Computed values

With r²SCAN, we obtain for Au3ScO6 (P-1) (at 600 K) a lattice thermal conductivity of 4.6 W/(m K), an isotopically pure lattice thermal conductivity of 4.6 W/(m K), a lattice thermal conductivity in 100 nm grains of 3.7 W/(m K), a lattice thermal diffusivity of 1.6 mm²/s, an isochoric heat capacity of 2.83 MJ/(m³ K) and a heat capacity weighted anharmonic linewidth percent of frequency of 3.5.

Calculations on rhombohedral Ba3W2O9 (R-3c, No. 167) (300 K) with r²SCAN yield a lattice thermal conductivity (a) of 1.4 W/(m K), a lattice thermal conductivity (b) of 1.4 W/(m K) and a lattice thermal conductivity (c) of 1.7 W/(m K).

Calculations on monoclinic CuInSeS (Cc, No. 9) (300 K) with r²SCAN yield a lattice thermal conductivity (a) of 6.6 W/(m K), a lattice thermal conductivity (b) of 6.0 W/(m K) and a lattice thermal conductivity (c) of 7.2 W/(m K).

Calculations on tetragonal Ca2Sc2Si2O (I4/mmm, No. 139) (600 K) with r²SCAN (remark: metallic, and in good metals electrons carry most of the heat; the lattice part leaves out scattering by electrons, so may be too high) yield a lattice thermal conductivity of 3.9 W/(m K), an isotopically pure lattice thermal conductivity of 4.0 W/(m K), a lattice thermal conductivity in 100 nm grains of 2.9 W/(m K), a lattice thermal diffusivity of 2.0 mm²/s, an isochoric heat capacity of 1.97 MJ/(m³ K) and a heat capacity weighted anharmonic linewidth percent of frequency of 3.4.

With r²SCAN+rVV10, we obtain for PtSeS (P21/m) (at 600 K) a lattice thermal conductivity of 23 W/(m K), an isotopically pure lattice thermal conductivity of 23 W/(m K), a lattice thermal conductivity in 100 nm grains of 13 W/(m K), a lattice thermal diffusivity of 11 mm²/s, an isochoric heat capacity of 2.01 MJ/(m³ K) and a heat capacity weighted anharmonic linewidth percent of frequency of 0.78.

Calculations on tetragonal YbPO4 (I41/a, No. 88) (600 K) with r²SCAN yield a lattice thermal conductivity of 3.4 W/(m K), an isotopically pure lattice thermal conductivity of 3.4 W/(m K), a lattice thermal conductivity in 100 nm grains of 2.8 W/(m K), a lattice thermal diffusivity of 1.0 mm²/s, an isochoric heat capacity of 3.44 MJ/(m³ K) and a heat capacity weighted anharmonic linewidth percent of frequency of 2.6.

Calculations on tetragonal CuIn2PSe2 (I-4m2, No. 119) (300 K) with r²SCAN+rVV10 yield a lattice thermal conductivity (a) of 10 W/(m K), a lattice thermal conductivity (b) of 10 W/(m K) and a lattice thermal conductivity (c) of 7.8 W/(m K).

Calculations on tetragonal LaTeCl (P4/nmm, No. 129) (600 K) with r²SCAN+rVV10 yield a lattice thermal conductivity of 2.1 W/(m K), an isotopically pure lattice thermal conductivity of 2.1 W/(m K), a lattice thermal conductivity in 100 nm grains of 1.8 W/(m K), a lattice thermal diffusivity of 1.4 mm²/s, an isochoric heat capacity of 1.45 MJ/(m³ K) and a heat capacity weighted anharmonic linewidth percent of frequency of 3.7.